DFT results

* BaPt3Al5 (space group Cmcm, orthorhombic): r²SCAN width of hyperbolic range 0.00 eV, mean interband ε2 from 800 to 2500 nm 36
* Ta2CrIr (space group P4/mmm), at 8 GPa: r²SCAN lowest optical phonon at the zone centre (negative if imaginary) 115.5 cm⁻¹
* Ca2Rh2In3Sn (space group Cm, monoclinic): r²SCAN mean Bader basin volume (Ca) 14.3 Å³, mean Bader basin volume (Rh) 24.3 Å³, mean Bader basin volume (In) 24.7 Å³, mean Bader basin volume (Sn) 26.3 Å³
* alpha-alumina (space group R-3c, rhombohedral), complex of a substitutional Mg impurity at the Al site and a substitutional Si impurity at the Al site: HSE06 net spin moment (charge +1) 1 μB, net spin moment (charge 0) 0 μB, net spin moment (charge -2) 0 μB
* ScNi3Zn2 (space group P6/mmm, hexagonal): r²SCAN unscreened plasma energy of free electrons 4.47 eV, least unscreened plasma energy over polarisations 3.23 eV, lowest plasmon 12.54 eV, plasmonic quality −ε1/ε2 at 633 nm 0.82, sunlight absorbed by an opaque piece 34 %, daylight through a 10 nm film 33 %
* B5CN4 (space group I-4, tetragonal): PBEsol bulk modulus 360 GPa
* In2Sn5Bi2 (space group C2/m, monoclinic): r²SCAN+rVV10, from the Fermi surface mean plasma frequency 6.49 eV
* Sc5Ga2Sn2 (space group Cmce, orthorhombic): r²SCAN states at the Fermi level per eV per atom of its element (Sc 3d) 0.60, states at the Fermi level per eV per atom of its element (Ga 4s) 0.010, states at the Fermi level per eV per atom of its element (Ga 4p) 0.21, states at the Fermi level per eV per atom of its element (Sn 5s) 0.013, states at the Fermi level per eV per atom of its element (Sn 5p) 0.46
* AcRhSnO6 (space group P-31c): r²SCAN states at the Fermi level 0.19 per eV per atom
* La3PS2 (space group C2/m, monoclinic): r²SCAN+D4 density of states within about 0.4 eV of the Fermi level 0.444 states/eV per atom
* Ca7TaSi2N9 (space group P21/m, monoclinic): r²SCAN shifted to the HSE06 gap onset of direct absorption at 1 per μm 3.32 eV, calculated onset above band gap 0.01 eV, onset of direct absorption at 10 per μm 4.08 eV, direct absorption at 589 nm 0.00 per μm, efficiency of an ideal solar cell 0.5 μm thick by direct absorption 2.1 %
* CaPtF6 (space group C2/m): r²SCAN formation energy -2.58 eV/atom
* MgZr2Ag (space group P4mm, tetragonal), (100)-oriented surface, terminated by a half layer of ZrAg over MgZr: r²SCAN work function 3.49 eV
* Ga2AlP2As (space group P-3m1): HSE06 density of states within about 0.2 eV of the Fermi level 0.283 states/eV per atom, shear modulus (Hill average) 47.12 GPa, Young's modulus (Hill average) 121.8 GPa, elastic constant C11 162.5 GPa, elastic constant C12 68.80 GPa, elastic constant C13 64.17 GPa
* 2H-WS2 (space group P63/mmc), interstitial Cl, in the growth that favours it most: r²SCAN+rVV10 with HSE06 band edges formation energy with Fermi level in mid gap 3.76 eV
* SrNi2Fe(PO4)3 (space group Imma, orthorhombic): r²SCAN+U field gradient Vzz (Sr) 5.79 ×10²¹ V/m², field gradient's asymmetry (Sr) 0.73, quadrupole coupling size (Sr) 42.7 MHz, highest NQR line (Sr) 6.80 MHz, field gradient Vzz (Ni) 0.50 ×10²¹ V/m², field gradient's asymmetry (Ni) 0.09